DFT results

When the 193Ir Mössbauer spectrum of TiNbCrIr [F-43m] is calculated with r²SCAN, the isomer shift at Ir nuclei with respect to a metallic Ir absorber is 2.04 mm/s and the Ir quadrupole splitting is 0.00 mm/s. We ran r²SCAN on the 193Ir Mössbauer parameters of IrSi2Y6 [P-62m, #189] and found that its isomer shift at Ir nuclei with respect to a metallic Ir absorber is 2.15 mm/s. We ran r²SCAN on the 193Ir Mössbauer spectrum of IrAsTe [P21/c] and found that its isomer shift at Ir nuclei with respect to a metallic Ir absorber is -0.32 mm/s. When the 193Ir Mössbauer parameters of ullmannite-type BiIrSe is calculated with r²SCAN, the isomer shift at Ir nuclei with respect to a metallic Ir absorber is -0.97 mm/s. We ran r2SCAN+rVV10 on the 193Ir Mössbauer parameters of Cl6IrLiTl2 [P-3m1, #164] and found that its isomer shift at Ir nuclei with respect to a metallic Ir absorber is -1.92 mm/s. When the 193Ir Mössbauer parameters of Ir3RhY2 [R-3m, #166] is calculated with r²SCAN, the isomer shift at Ir nuclei with respect to a metallic Ir absorber is 1.17 mm/s. When the 193Ir Mössbauer spectrum of La6IrP2Se3 [C2/m] is calculated with r2SCAN+rVV10, the isomer shift at Ir nuclei with respect to a metallic Ir absorber is 3.70 mm/s.